Computed values

I4/mcm Zr2Ni(211) on Fm-3m KBr(100) / r2SCAN+rVV10 / minimum atom–atom distance between film and substrate: 2.94 Å / interfacial dipole energy: 2.11 eV
IO7ScSe (space group P1) / DFT (r2SCAN) / magnetic moment per atom: 0.00 Bohr magnetons per atom
BaCuN(0 0 1) surface (space group C2/c), terminated by half a plane of Ba, with Ba and N beneath / DFT (r2SCAN) / mean tensile surface stress (τ_11 + τ_22)/2: 0.4 N/m
zinc pyroarsenate (space group C2/c) / DFT (r2SCAN) / elastic modulus c11: 65.7 GPa / elastic modulus c12: 41.7 GPa / elastic modulus c13: 52.7 GPa / elastic modulus c22: 174 GPa / elastic modulus c23: 91.7 GPa / elastic modulus c33: 177 GPa
AgCu8Se6 (space group R-3) / DFT (r2SCAN) / bulk resistivity times mean free path along the axis where the product is largest: 46.0 ×10⁻¹⁶ Ω m²
O29V12 (space group C2/m) / DFT (r2SCAN) / calculated E_gap: 0.00 eV
LiCl·H2O (space group Cmcm) / derived from diffusion Monte Carlo on cohesion (with LDA's fixed nodes) and from the RPA on formation and cohesion (on r2SCAN's orbitals) / RPA underbinding in the cohesive energy: 0.21 eV per atom
Cs2Na4O5Zn2 (space group P4_2/mnm) / r2SCAN+rVV10 / incompressibility: 48 GPa